First-principles data

Calculations on In4S3 (Pnnm) (temperature: 600, bands: hse06, carriers: electrons, doping: 19) with AMSET without the carriers' screening of phonons (r2SCAN's bands fitted to HSE06's, with spin-orbit coupling) yield a Seebeck coefficient with 10¹⁹ electrons per cm³ at 600 K by AMSET of -235 μV/K, a peak power factor with electrons at 600 K by AMSET of 10.1 μW/(cm K²), a peak power factor with electrons at 600 K by AMSET along the best axis of 10.8 μW/(cm K²), a ratio of the best axis's peak power factor with electrons at 600 K by AMSET to the worst axis's at that doping of 1.2 and a peak figure of merit with electrons at 600 K for an assumed lattice of 0.29.